hexagonal Pt (space group P6₃/mmc, hexagonal) was studied in r2SCAN meta-GGA, where its Fermi-level density of states g(E_F) in the presence of SOC equals 1.65 per eV per atom and its cohesive energy E_c including the spin-orbit interaction equals 5.12 eV atom⁻¹. Experiment gives Pt (Fm-3m) a cohesive energy of 565.7 kJ/mol.
Within r2SCAN meta-GGA, η-carbide-type Ir₂Ti₄O is found to have a Fermi-level density of states g(E_F) in the presence of SOC of 0.88 per eV per atom and a cohesive energy E_c including the spin-orbit interaction of 6.32 eV atom⁻¹.
tetragonal PtRh₃Mg₄ (space group I4/mmm, tetragonal) was studied in r2SCAN meta-GGA, where its Fermi-level density of states g(E_F) in the presence of SOC equals 0.40 per eV per atom and its cohesive energy E_c including the spin-orbit interaction equals 4.06 eV atom⁻¹.
Within r²SCAN+rVV10, rhombohedral CdPt₂Rb₂ (space group R3̄m, rhombohedral) is found to have a Fermi-level density of states g(E_F) in the presence of SOC of 0.56 per eV per atom.
Within r2SCAN meta-GGA, tetragonal ordered Hf₁.₅Ti₀.₅Ru (space group P4/mmm, tetragonal) is found to have a Fermi-level density of states g(E_F) in the presence of SOC of 0.68 per eV per atom and a cohesive energy E_c including the spin-orbit interaction of 6.38 eV atom⁻¹.
Within r2SCAN meta-GGA, La2Ni4AgSn3 (space group P-4m2) is found to have a Fermi-level density of states g(E_F) in the presence of SOC of 0.71 per eV per atom.
Within r2SCAN meta-GGA, Mg2IrGe2 (space group C2/m) is found to have a Fermi-level density of states g(E_F) in the presence of SOC of 0.29 per eV per atom.
Within r2SCAN meta-GGA, tetragonal Zn₅Hf₄Sc (space group P4/mmm, tetragonal) is found to have a Fermi-level density of states g(E_F) in the presence of SOC of 0.47 per eV per atom and a cohesive energy E_c including the spin-orbit interaction of 3.81 eV atom⁻¹.
Within r2SCAN meta-GGA, tetragonal IrNiScSi₃ (space group I4/mmm, tetragonal) is found to have a Fermi-level density of states g(E_F) in the presence of SOC of 0.35 per eV per atom and a cohesive energy E_c including the spin-orbit interaction of 5.59 eV atom⁻¹.
Ba2AgAu2 (space group Immm) was studied in r2SCAN meta-GGA, where its Fermi-level density of states g(E_F) in the presence of SOC equals 0.60 per eV per atom.
Within r2SCAN meta-GGA, orthorhombic ZnAuPdMg (space group Pmmm, orthorhombic) is found to have a Fermi-level density of states g(E_F) in the presence of SOC of 0.33 per eV per atom.
Within r2SCAN meta-GGA, FeHgAsO (space group P4/nmm) is found to have a Fermi-level density of states g(E_F) in the presence of SOC of 0.12 per eV per atom.
monoclinic Cu₃Pt₄Ti₂ (space group C2/m, monoclinic) was studied in r2SCAN meta-GGA, where its Fermi-level density of states g(E_F) in the presence of SOC equals 0.47 per eV per atom and its cohesive energy E_c including the spin-orbit interaction equals 5.28 eV atom⁻¹.
Within r²SCAN+rVV10, hexagonal ordered Ta₀.₅Nb₀.₅S₂ (space group P6̄m2, hexagonal) is found to have a Fermi-level density of states g(E_F) in the presence of SOC of 0.45 per eV per atom and a cohesive energy E_c including the spin-orbit interaction of 5.68 eV atom⁻¹.
W2NiRu (space group P4/mmm) was studied in r2SCAN meta-GGA, where its Fermi-level density of states g(E_F) in the presence of SOC equals 0.56 per eV per atom and its cohesive energy E_c including the spin-orbit interaction equals 6.43 eV atom⁻¹.
cubic MoW₂V (space group Fm3̄m, cubic) was studied in r2SCAN meta-GGA, where its Fermi-level density of states g(E_F) in the presence of SOC equals 0.41 per eV per atom.